Calculated properties

FrAuSn₂ in Cmcm / r2SCAN / reflectance (450 nm) 46 % / reflectance (550 nm) 45 % / reflectance (633 nm) 46 % / reflectance (650 nm) 45 %
Cu₂AuGaSe₄ in I-42m / r2SCAN / reflectance (450 nm) 20 % / reflectance (550 nm) 9 % / reflectance (633 nm) 7 % / reflectance (650 nm) 17 %
MoPt₂GeSi₂ in Pmc2₁ / r2SCAN / reflectance (450 nm) 45 % / reflectance (550 nm) 44 % / reflectance (633 nm) 47 % / reflectance (650 nm) 47 %
La₂Rh₃Si₅ in Ibam / r2SCAN / reflectance (450 nm) 43 % / reflectance (550 nm) 41 % / reflectance (633 nm) 43 % / reflectance (650 nm) 44 %